Li2EuSiS4 (I-42m); hybrid DFT (HSE06); calculated energy band gap: 2.63 eV
orthorhombic K2Am2Ti3O10 (#42); hybrid DFT (HSE06); calculated energy band gap: 2.60 eV
Sn2Si3Ge5 (R3m), +0.75% shear strain between [0001] and [1-100]; r2SCANh; calculated energy band gap: 0.49 eV
monoclinic zirconium nitride fluoride (#14); hybrid DFT (HSE06); calculated energy band gap: 3.29 eV